{"compound": "Zn16Ca6N", "space_group": "Im-3m", "method": "DFT (r2SCAN)", "plasma frequency [eV]": 3.64, "root-mean-square Fermi velocity [×10⁵ m/s]": 3.84, "ρ·λ [×10⁻¹⁶ Ω m²]": 16.5}
{"compound": "CoZn2Si", "space_group": "P63/mmc", "method": "DFT (r2SCAN)", "plasma frequency [eV]": 5.17, "root-mean-square Fermi velocity [×10⁵ m/s]": 7.60, "ρ·λ [×10⁻¹⁶ Ω m²]": 14.7, "ħω_p,min [eV]": 2.42, "largest principal value of ωp [eV]": 6.09, "ρλ product along the best axis [×10⁻¹⁶ Ω m²]": 10.8}
{"compound": "Hf3Ir2Ga3", "space_group": "P-62m", "method": "DFT (r2SCAN)", "plasma frequency [eV]": 3.65, "root-mean-square Fermi velocity [×10⁵ m/s]": 5.14, "ρ·λ [×10⁻¹⁶ Ω m²]": 20.7, "ħω_p,min [eV]": 2.86, "largest principal value of ωp [eV]": 4.86, "ρλ product along the best axis [×10⁻¹⁶ Ω m²]": 13.2}
{"compound": "CsCl-type CuSc", "method": "DFT (r2SCAN)", "plasma frequency [eV]": 5.60, "root-mean-square Fermi velocity [×10⁵ m/s]": 5.73, "ρ·λ [×10⁻¹⁶ Ω m²]": 9.27}